First-principles data

[PBEsol] cesium zinc arsenide (CsZnAs) (space group C2/m), at 2 gigapascals (remark: doubtful): static εr = 11.5